First-principles data

According to r2SCAN+rVV10, Ga5As3Se3 in Pmm2, No. 25 (remark: doubtful: it includes the strain energy of another functional's geometry) has an E_f of -0.54 eV atom⁻¹.

According to r2SCAN meta-GGA, Mg3Pb3Se5Te in P3m1, No. 156 has an E_f of -0.91 eV atom⁻¹.